According to a search for hops corrected in HSE06 (with a learned potential, which alone relaxed some or all structures), B2 Be1 O4 in Cc (ion: Cu, by: interstitial, directions: 1) has a HSE06 diffusion barrier for interstitial copper along the most favourable path of 3.87 eV.